compound & symmetry & functional & pressure derivative of the highest mode frequency [cm-1/GPa] & mode Grüneisen parameter of the highest-frequency phonon & minimum of −∂ln ωi/∂ln V over modes with ωi ≥ 50 cm-1 & bulk modulus (K) [GPa] \\
\hline
magnesium zinc sulfide (MgZn3S4) & P-43m & r²SCAN & 8.2 & 1.65 & -0.9 & 73 \\